DFT results

r2SCAN+rVV10 gives monoclinic NbTe2 (C2/m) a states at the Fermi level per eV per atom of its element (Nb 4d) of 0.65, a states at the Fermi level per eV per atom of its element (Te 5s) of 0.010 and a states at the Fermi level per eV per atom of its element (Te 5p) of 0.20.
r²SCAN gives GdAl3C3 (P6_3/mmc) a formation energy of -0.38 eV/atom.
r2SCAN+U gives GaGeMoO6 (P4_2nm) a hole mass (in the ab plane) of 3.0 m_e and a hole mass (along c) of 3.8 m_e.
HSE06 predicts that the (10-1) surface of TmP5 (P21/m) (ending in 2 P over TmP2, from the bulk band edges) (remark: 4f levels left out) has a surface ionization energy of 6.12 eV.
r²SCAN predicts that V3PtN (Pmmm) has a magnetic moment of 0.00 μB/atom.
r2SCAN+rVV10 predicts that C6H14Cl2MnN2O4 (P2_1) has a largest spin moment within a sphere of 4.21 μB, a mean spin splitting in the top 1 eV of filled states of 0.000 eV, a mean spin splitting in the bottom 1 eV of empty states of 0.003 eV and a best other order less best altermagnet of -0.1 meV per magnetic atom.
PBEsol gives the (110) surface of SrHN (Cmcm) (12.0 Å film) a surface ionization energy of 2.89 eV.
HSE06 predicts that SrCuGe (P6_3/mmc) ((11-20) in-plane biaxial strain of +1.6%) has a lowest optical phonon at the zone centre (negative if imaginary) of 63.14 cm⁻¹.
r2SCAN+SOC gives V2WMo2 (R-3m) a volume of 14.7 Å³/atom.
r2SCAN+rVV10 gives cubic cobalt(II) oxide (Fm-3m) a spin moment of Co of 2.50 μB. Experiment gives CoO (Fm-3m) an ordered moment of 3.8 μB (NaCl type, for Co, extrapolated to 0 K).
r²SCAN gives Ti3Rh4Au (P4/mmm) a states at the Fermi level per eV per atom of its element (Ti 3d) of 0.66, a states at the Fermi level per eV per atom of its element (Rh 4d) of 0.36 and a states at the Fermi level per eV per atom of its element (Au 5d) of 0.075.
r2SCAN+rVV10 gives Cs2LiInCl6 (R-3m) a field gradient Vzz (Li) of 0.028 ×10²¹ V/m², a field gradient's asymmetry (Li) of 0.00, a quadrupole coupling size (Li) of 0.027 MHz and a highest NQR line (Li) of 0.013 MHz.
r²SCAN predicts that WAs2 (tungsten diarsenide) (Cmc2_1) has a permittivity at 633 nm (ε1) of 13 and a permittivity at 633 nm (ε2) of 19.
r2SCAN+U+rVV10 gives RbMgVCl6 (C2) a Curie Weiss temperature of -0.49 K.
HSE06+BSE gives orthorhombic lanthanum tantalate ((010) in-plane biaxial strain of -2.4%) (remark: doubtful) a binding energy of the lowest direct exciton of 0.453 eV and a refractive index at 589 nm with excitons of 2.240.
r2SCAN and HSE06 predicts that Sr7Ir4O19 (P-1) has a strongest infrared line of 568 cm-1, a strongest infrared line's intensity of 3489 km/mol, a total infrared intensity of 30645 km/mol and a highest polar longitudinal frequency of 796 cm-1.
r²SCAN predicts that YB3O6 (Pca21) has a field gradient Vzz (Y) of -11.6 ×10²¹ V/m² and a field gradient's asymmetry (Y) of 0.28.
r2SCAN+U gives CuCrO2 (P63/mmc) (at 300 K) a frequency below which heat is carried (50%) of 79 cm-1 and a frequency below which heat is carried (90%) of 238 cm-1.
r2SCAN+rVV10 and r2SCAN gives Ag2CdSiSe3S (Cm) a largest longitudinal e of 0.31 C/m², a largest longitudinal d of 9.4 pC/N, a largest shear d of 17.9 pC/N, a size of hydrostatic d of 0.7 pC/N, a largest longitudinal g of 101 mV m/N and a largest thickness coupling k2 of 1.4 %.
r2SCAN+rVV10 predicts that Ba2MgS3 (Pnma) has an electron effective mass of 0.58 m_e.
r²SCAN predicts that MgZr2TaN4 (P2/m) has a reflectance (450 nm) of 21 %, a reflectance (550 nm) of 72 %, a reflectance (633 nm) of 78 % and a reflectance (650 nm) of 78 %.
HSE06 gives the chlorine–vacancy pair moving on the oxygen sublattice in θ-alumina (charge state +3) (remark: r2SCAN's value in the smaller cell, where this and the later corrections are taken, differs from the larger cell's by 0.23 eV; this method missed its lab check) a migration barrier (along [0 1 0]) of 2.44 eV.
HSE06 predicts that CaMnCoP2 (I-4m2) has a density of states within about 0.2 eV of the Fermi level of 0.256 states/eV per atom, a shear modulus (Hill average) of 92.89 GPa, a Young's modulus (Hill average) of 212.8 GPa, an elastic constant C11 of 321.9 GPa, an elastic constant C12 of 69.23 GPa and an elastic constant C13 of 47.50 GPa.
a learned potential, on a structure that the potential relaxed and DFT didn't gives Os3CuAl6 (P4/mmm) a volume by a learned potential, on a structure that it relaxed and DFT didn't of 13.57 Å³ per atom, a formation energy by a learned potential, on a structure that it relaxed and DFT didn't of -0.493 eV per atom and an energy above rivals by a learned potential, on a structure that it relaxed and DFT didn't of 29 meV per atom.
r²SCAN predicts that the 193Ir Mössbauer spectrum of Y2NiIr4Ge3 (P-4m2) has a mean isomer shift against Ir metal of 0.24 mm/s.
r²SCAN gives Ti4GaAlN2 (P-6m2) a volume of 13.0 Å³/atom.
r2SCAN+U+rVV10 gives Mn2PdO6 (P-31m) (at 300 K) a frequency below which heat is carried (50%) of 114 cm-1 and a frequency below which heat is carried (90%) of 267 cm-1.
r²SCAN gives the (010) surface of PuMoB4 (Pbam) (ending in 2 B over Pu) a tensile surface stress averaged over directions of 0.0 N/m.
rev-vdW-DF2 predicts that PtSeBr2 (P21/m) has a hole mass (harmonic mean over directions) of 0.871 m_e, a shear modulus (Hill average) of 12.13 GPa, a Young's modulus (Hill average) of 31.01 GPa and a Poisson's ratio (Hill average) of 0.278.
r²SCAN predicts that Sc3RhPt2 (Cmmm) has a states at the Fermi level per eV per atom of its element (Sc 3d) of 0.45, a states at the Fermi level per eV per atom of its element (Rh 4d) of 0.58 and a states at the Fermi level per eV per atom of its element (Pt 5d) of 0.29.
r2SCAN+rVV10 gives Rb2LiYCl6 (P2_1/c) a quadrupole coupling size (Li) of 0.0065 MHz, a highest NQR line (Li) of 0.0033 MHz, a field gradient Vzz (Y) of 0.23 ×10²¹ V/m² and a field gradient's asymmetry (Y) of 0.78.
TM gives ScTi5Fe4Cu2 (I4/mmm) (remark: doubtful: the average over energy may be far from the value at the Fermi level itself, and can even change the other way) a density of states within about 0.4 eV of the Fermi level of 0.713 states/eV per atom.